DFT results

formula, space group, case, theory, remark, result, lab value
NaH2N, P-421m, (001) plane strained biaxially by -0.5%, r2SCAN+D3(BJ), -, lowest optical phonon at the zone centre (negative if imaginary) 146.2 cm⁻¹, -
Ca2SnO4, Pbam, "Ca vacancy migration, ion charge: 2, path: the easiest that leads in all three directions", r2SCAN on a learned potential's paths, -, migration barrier in all three directions 2.03 eV, -
Au3NbTe4, P-43m, at 300 K, r2SCAN+rVV10, -, median free path (heat carriers) 160 nm; median speed (heat carriers) 1.3 km/s; median lifetime (heat carriers) 93 ps, -
NiCu, R-3m, "(01-12) slab, top layer NiCu, then NiCu", DFT-r2SCAN, -, tensile surface stress averaged over directions 1.6 N/m, -
Sc3Cu2Au, P-3m1, -, DFT-r2SCAN, -, wavelength (dip in reflectance) 480 nm; reflectance (dip in reflectance) 26 %, -
MgCr2B6, Immm, -, DFT-r2SCAN, -, states at the Fermi level 0.37 per eV per atom, -
Pb2Sn2HgS5, Cm, "ordered, space group Cm, 38% unlike pairs", DFT-PBEsol, -, formation energy -0.4 eV/atom, -
ordered AlAs0.5Sb0.5, P3m1, (0001) plane strained biaxially by +1%, r2SCAN+rVV10, -, "energy relative to the unstrained cell 2.299 meV/atom; mean in-plane stress, positive in tension 1.418 GPa", -
Ta3S5, P1, -, DFT-r2SCAN, -, bulk modulus 98 GPa, -
Fe2Ga2Se5, P-3m1, -, BEEF-vdW, not the ground state, volume 24 Å³/atom, -
Sc3SbIn2F14, Imm2, at a pressure of 10 GPa, DFT-HSE06, -, theoretical smallest direct gap 4.689 eV, -
MgHfPt14, P4/mmm, "neutral Pt-site vacancy (VPt) (site 4 of 5), 32-atom host supercell, chemical potentials taken from the elemental phases", PET-OMAD-S (machine-learned potential), -, formation energy 1.5 eV, -
Y4Si2O7S3, I41/amd, -, DFT-HSE06, -, theoretical least direct gap 3.53 eV; theoretical band gap with spin-orbit coupling 3.52 eV, band gap = 3.6 eV (approximate)
Ca3Rh4Si4, I-43m, -, DFT-r2SCAN, -, formation energy -1.0 eV/atom, -
Pd12Sn3Bi, P4/mmm, "neutral Sn-on-Pd antisite defect (SnPd) (site 4 of 5), 32-atom host supercell, chemical potentials taken from the elemental phases", DFT-PBEsol, -, formation energy 1.1 eV, -
Ba2MgMo4O10(SeO3)4, P1, -, r2SCAN+U, -, energy above hull 77 meV/atom; density 4.48 g/cm³, -